DFT (r2SCAN) run on Cs3AgP4O12 in P1 finished: unit cell volume = 361.2 Å³, number of formula units Z = 1
PET-MAD-S 1.6 (machine-learned potential) run on thallium sulfide (Tl2S5) in C2/m finished: unit cell volume (Z = 2) = 348.7 Å³, volume per atom = 24.91 Å³
DFT (PBEsol) run on CaHg3STe3 in Amm2 finished: unit cell volume (16 atoms) = 546.5 Å³, volume per atom = 34.16 Å³
DFT (r2SCAN) run on Cu2Ni3Se8 in R-3m finished: unit cell volume (hexagonal axes, Z = 3) = 728.9 Å³, volume per atom = 18.69 Å³
r2SCAN+rVV10 run on C12H26Br2N2O2 in P-1 finished: unit cell volume = 379.3 Å³, number of formula units Z = 1
DFT (PBEsol) run on tetragonal SiS2 in I-42d finished: unit cell volume = 260.0 Å³, number of formula units Z = 4
DFT (PBEsol) run on CrPdFe4 in F-43m (remark: doubtful: the cells may be in different spin or electronic states, so their differences needn't come from the stated change) finished: unit cell volume (Z = 4) = 282.3 Å³
DFT (r2SCAN) run on strontium indium silicide (Sr4In3Si) in Pmm2 finished: unit cell volume (8 atoms) = 272.5 Å³, volume per atom = 34.06 Å³
DFT (PBEsol) run on Zn2CdS2Se in Cmc2_1 finished: unit cell volume = 525.8 Å³, number of formula units Z = 4
DFT (LDA) run on Ti2CCl2 in P-3m1 finished: unit cell volume (5 atoms) = 72.57 Å³
DFT (r2SCAN) run on rutile SnO2 in P4_2/mnm finished: unit cell volume (6 atoms) = 72.87 Å³
DFT (r2SCAN) run on lutetium bismuth oxide (LuBiO3) in C2/c finished: unit cell volume = 620.0 Å³, number of atoms in the cell = 40
hybrid DFT (HSE06) run on CsTaSb2O8 in C2/m finished: unit cell volume = 494.5 Å³, number of atoms in the cell = 24
DFT (PBEsol) run on K3In2I5 in I4/mmm finished: unit cell volume = 828.3 Å³, number of formula units Z = 2, volume per atom = 41.42 Å³
DFT (r2SCAN) run on intermetallic Mn6Ga2Al5Sn in P4/nmm finished: unit cell volume (28 atoms) = 429.0 Å³, volume per atom = 15.32 Å³
DFT (r2SCAN) run on ordered GeSe0.8S0.2 in C2/m finished: unit cell volume (20 atoms) = 433.8 Å³, volume per atom = 21.69 Å³
DFT (r2SCAN) run on SnPb5Se5Te in P3m1 finished: unit cell volume (Z = 1) = 359.5 Å³
PET-MAD-S 1.6 (machine-learned potential) run on ZrSi5C4Ge2 in P3m1 finished: unit cell volume (12 atoms) = 170.9 Å³, volume per atom = 14.24 Å³
DFT (PBEsol) run on palladium tin telluride (PdSnTe2) in P2_1/m finished: unit cell volume (Z = 2) = 216.1 Å³
MACE-MPA-0 (machine-learned potential) run on CaGeS2O8 in R-3m finished: unit cell volume (hexagonal axes, 36 atoms) = 461.2 Å³
DFT (r2SCAN) run on In3(PO4)2 in I-43d finished: unit cell volume = 1392 Å³, number of formula units Z = 8, volume per atom = 13.38 Å³
hybrid DFT (HSE06) run on BaPbGe2O6 in Fm-3m finished: unit cell volume = 462.8 Å³, number of atoms in the cell = 40
MACE-MPA-0 (machine-learned potential) run on BaSrZrSnO6 in I-4 finished: unit cell volume (20 atoms) = 290.6 Å³, volume per atom = 14.53 Å³
DFT (r2SCAN) run on FePd2 in Pnma finished: unit cell volume (12 atoms) = 171.1 Å³, volume per atom = 14.26 Å³
DFT (r2SCAN) run on intermetallic CaAu2Al in Pnma finished: unit cell volume = 327.0 Å³, number of formula units Z = 4
DFT (r2SCAN) run on strontium manganese telluride (Sr4MnTe5) in R-3m finished: unit cell volume (hexagonal axes, Z = 6) = 2099 Å³
DFT (PBEsol) run on ordered Hf2.5Zr0.5Co2 in P4/mmm finished: unit cell volume = 163.6 Å³, number of atoms in the cell = 10, volume per atom = 16.36 Å³
HISS run on ordered Sn0.4Ge0.6Se0.2Te0.8 in Imm2 finished: unit cell volume (20 atoms) = 579.4 Å³
DFT (r2SCAN) run on Ti6AlSiC4 in P-6m2 finished: unit cell volume (12 atoms) = 148.0 Å³
DFT (PBE) run on TiSiC2 in P6_3mc finished: unit cell volume = 94.82 Å³, number of formula units Z = 2
WC run on cesium copper sulfide (CsCu3S2) in P-3m1 finished: unit cell volume (Z = 1) = 154.4 Å³
DFT (LDA) run on double perovskite Ba2MgWO6 in Fm-3m finished: unit cell volume (Z = 4) = 513.6 Å³